Simulation summary

Task: estimate the DFT-r2SCAN result for scrutinyite (lead dioxide).
Answer: average on-site force constant of Pb 287 N/m and average on-site force constant of O 163 N/m

Task: estimate the DFT-r2SCAN result for BaMgO8S2 (space group R-3, no. 148).
Answer: average on-site force constant of Ba 79 N/m, average on-site force constant of Mg 148 N/m, average on-site force constant of S 1267 N/m and average on-site force constant of O 371 N/m

Q: What does DFT-r2SCAN give for AlAs2Li3Mo2O14 (space group P-1, no. 2)?
A: The average on-site force constant of Li is 34 N/m, the average on-site force constant of Al is 302 N/m, the average on-site force constant of Mo is 781 N/m, the average on-site force constant of As is 779 N/m and the average on-site force constant of O is 281 N/m.

Task: estimate the DFT-r2SCAN result for Ti3NiAl2N (space group Fd-3m).
Answer: average on-site force constant of Ti 190 N/m, average on-site force constant of Ni 155 N/m, average on-site force constant of Al 187 N/m and average on-site force constant of N 209 N/m

Q: What does DFT-r2SCAN give for Cu3S3TeV (space group R3m, no. 160)?
A: The average on-site force constant of Cu is 92 N/m, the average on-site force constant of V is 333 N/m, the average on-site force constant of Te is 141 N/m and the average on-site force constant of S is 170 N/m.

Task: estimate the DFT-r2SCAN result for CaNiSi2 (space group Cmcm, no. 63).
Answer: average on-site force constant of Ca 97 N/m, average on-site force constant of Ni 151 N/m and average on-site force constant of Si 136 N/m

Q: What does r2SCAN+U give for manganese aluminate spinel?
A: The average on-site force constant of Mn is 212 N/m, the average on-site force constant of Al is 309 N/m and the average on-site force constant of O is 263 N/m.

Task: estimate the DFT-r2SCAN result for B6Co12Y (space group R-3m, no. 166).
Answer: average on-site force constant of Y 73 N/m, average on-site force constant of Co 230 N/m and average on-site force constant of B 180 N/m